Simulation summary

crystal & symmetry & functional & result \\
\hline
vanadium chromium iridium nitride V2CrIrN & P4/mmm, No. 123 & r2SCAN meta-GGA & Cr-site μ_spin magnitude (incl. SOC) 1.79 Bohr magnetons; net μ_spin (SOC) 0.21 μB per formula unit \\
C12H12N2S2 & P21 & r2SCAN+rVV10 & average QTAIM charge of C 0.10 e; average QTAIM charge of H 0.07 e; average QTAIM charge of N -1.26 e; average QTAIM charge of S 0.28 e \\